Calculations on IrPS [Pmn21] (temperature: 300) with self-consistent phonons (a learned potential corrected by PBEsol, on DFT's structure as the potential relaxed it when warm) yield a vibrational entropy at 300 K by SCPH in a potential corrected to PBEsol of 61.8 J/(mol K) and a temperature above which SCPH gives no imaginary phonon modes (PBEsol-corrected potential) of 0.0 K.